TaCoP in Pnma by r2SCAN meta-GGA → unit cell volume 149.8 Å³, number of atoms in the cell 12
TaPt2S3Se3 in Cm by r²SCAN+rVV10 → unit cell volume (18 atoms) 375.1 Å³
Ti5W4Al in P4/mmm by DFT-LDA → conventional cell volume 152.6 Å³, number of atoms in the cell 10
K6Pr4Te5 in P-3m1 by r2SCAN meta-GGA → cell volume V (15 atoms) 718.8 Å³
MgWAg2 in Fm-3m by r2SCAN meta-GGA → unit cell volume (16 atoms) 277.9 Å³
L12 Ag3Au by DFT-LDA → volume of the unit cell 64.65 Å³, number of formula units Z 1
BaIn in Pm-3m by r2SCAN meta-GGA → unit cell volume (Z = 1) 77.57 Å³
Ga2AsSb in Pmc21 by PW91 → cell volume 214.4 Å³, number of atoms in the cell 8, volume per atom 26.79 Å³
ReSn3S6Se2 in Pm by rev-vdW-DF2 → cell volume (12 atoms) 274.7 Å³
TaNbN2 in P-6m2 by PET-OMat-S (machine-learned potential) → unit cell volume 44.10 Å³, number of atoms in the cell 4
Ga4AlSbAs4 in Cm by optB88-vdW → volume of the unit cell (20 atoms) 503.7 Å³
ZrTiSi in Fmmm by r2SCAN meta-GGA → unit cell volume 416.8 Å³, number of atoms in the cell 24
SrLaIr in Pnma by r2SCAN meta-GGA → unit cell volume (Z = 4) 346.2 Å³
Al2CS in R-3m by r²SCAN-L → unit cell volume (hexagonal axes) 143.4 Å³, number of atoms in the cell 12
cubic Laves phase LuAl2 in Fd-3m by PBEsol+D3(BJ) → unit cell volume 435.1 Å³, number of atoms in the cell 24
CdSiN2 in P3m1 by PET-OMAD-S (machine-learned potential) → conventional cell volume 48.13 Å³, number of atoms in the cell 4, volume per atom 12.03 Å³
C14H8Se2 in Pbca by HSE06+D3 → cell volume V 1140 Å³, number of atoms in the cell 96, volume per atom 11.88 Å³
B8 barium monoxide by DFT-LDA → volume of the unit cell 77.90 Å³, number of atoms in the cell 4
SrMgPd2Zn in I-4m2 by TM → volume of the conventional unit cell 204.2 Å³, number of atoms in the cell 10, volume per atom 20.42 Å³
AgCuAl in P-6m2 by HSE06 hybrid DFT → cell volume 44.68 Å³, number of atoms in the cell 3
Ti2NbMo in Fm-3m by r2SCAN meta-GGA → volume of the unit cell (16 atoms) 263.2 Å³
InSnBi in P3m1 by DFT (PBEsol) → unit cell volume 83.27 Å³, number of formula units Z 1, volume per atom 27.76 Å³
MgCdZn2S4 in P3m1 by r²SCAN+D3(BJ) → cell volume V 171.3 Å³, number of formula units Z 1
Ca2BiIrO6 in R-3 by r2SCAN meta-GGA → unit cell volume (hexagonal axes) 405.6 Å³, number of atoms in the cell 30
HfNbSi2 in Pmc21 by r2SCAN meta-GGA → unit cell volume (Z = 2) 128.9 Å³, volume per atom 16.11 Å³
ZrRuCo4 in F-43m by MACE-MPA-0 (machine-learned potential) → volume of the conventional unit cell (24 atoms) 311.8 Å³, volume per atom 12.99 Å³
vanadium monoselenide (VSe) in P63/mmc by r2SCAN meta-GGA (remark: not the ground state) → unit cell volume (Z = 2) 77.07 Å³, volume per atom 19.27 Å³
La2Rh in P-3m1 by rev-vdW-DF2 → unit cell volume (Z = 1) 97.30 Å³
magnesia (MgO) by DFT-LDA → unit cell volume 72.09 Å³, number of atoms in the cell 8
Sc2Ni2Be15 in R-3m by r2SCAN meta-GGA → volume of the unit cell (hexagonal axes, 57 atoms) 550.6 Å³
ZrMo2CN2 in Imm2 by r²SCAN+rVV10 → unit cell volume 132.1 Å³, number of formula units Z 2, volume per atom 11.01 Å³
Cd2Pb2SeS3 in C2 by PET-MAD-S 1.6 (machine-learned potential) → cell volume V (16 atoms) 384.4 Å³, volume per atom 24.03 Å³